| Compound | Symmetry | Case | Method | Quadrupolar splitting for Au [mm/s] |
|---|---|---|---|---|
| Au₂CuMg | Fm-3m | recoil-free γ-ray resonance absorption by gold-197 | DFT (r2SCAN) | 0.00 |
| YMgPdAu | F-43m | 197Au Mössbauer spectrum | DFT (r2SCAN) | 0.00 |